When the 119Sn Mössbauer effect in intermetallic Sr4IrSn8 (Pmm2, no. 25) is calculated with r²SCAN, the ⟨δ⟩ relative to CaSnO3 or SnO2 is 2.27 mm/s. When the 119Sn Mössbauer effect in AsSn5Te4 (I4, no. 79) is calculated with r2SCAN+rVV10, the ⟨δ⟩ relative to CaSnO3 or SnO2 is 3.22 mm/s. We ran r²SCAN on the 119Sn Mössbauer effect in intermetallic La3Tl2Sn5 (Cmmm, no. 65) and found that its ⟨δ⟩ relative to CaSnO3 or SnO2 is 2.32 mm/s. When the 119Sn Mössbauer effect in intermetallic Ba2Ir3Sn5 (Ibam, no. 72) is calculated with r²SCAN, the ⟨δ⟩ relative to CaSnO3 or SnO2 is 1.88 mm/s. We ran r²SCAN on the 119Sn Mössbauer effect in intermetallic Ti12MoSn3 (Pmmm, no. 47) and found that its ⟨δ⟩ relative to CaSnO3 or SnO2 is 1.53 mm/s. We ran r²SCAN on the 119Sn Mössbauer effect in intermetallic Ba2Pt3Sn5 (Ibam, no. 72) and found that its ⟨δ⟩ relative to CaSnO3 or SnO2 is 1.99 mm/s. When the 119Sn Mössbauer effect in intermetallic SrPdSn6 (Amm2, no. 38) is calculated with r²SCAN, the ⟨δ⟩ relative to CaSnO3 or SnO2 is 2.51 mm/s. We ran r²SCAN on the 119Sn Mössbauer effect in intermetallic Mg6Pt2Sn (Immm, no. 71) and found that its ⟨δ⟩ relative to CaSnO3 or SnO2 is 1.94 mm/s. When the 119Sn Mössbauer effect in intermetallic Sr2Ag2Sn3 (Cmcm, no. 63) is calculated with r²SCAN, the ⟨δ⟩ relative to CaSnO3 or SnO2 is 1.98 mm/s. We ran r²SCAN on the 119Sn Mössbauer effect in intermetallic Sr2PtAg3Sn4 (P-4m2, no. 115) and found that its ⟨δ⟩ relative to CaSnO3 or SnO2 is 2.00 mm/s. We ran r²SCAN on the 119Sn Mössbauer effect in intermetallic LaPdSn5 (P4/mmm, no. 123) and found that its ⟨δ⟩ relative to CaSnO3 or SnO2 is 2.45 mm/s. When the 119Sn Mössbauer spectrum of Sr5Al2Sn7 (C2/m) is calculated with r²SCAN, the ⟨δ⟩ relative to CaSnO3 or SnO2 is 2.11 mm/s. When the 119Sn Mössbauer effect in intermetallic La2Cu3InSn4 (P-4m2, no. 115) is calculated with r²SCAN, the ⟨δ⟩ relative to CaSnO3 or SnO2 is 1.85 mm/s. When the 119Sn Mössbauer effect in strontium tin germanide (Sr6SnGe2) (Immm, no. 71) is calculated with r²SCAN, the ⟨δ⟩ relative to CaSnO3 or SnO2 is 1.98 mm/s.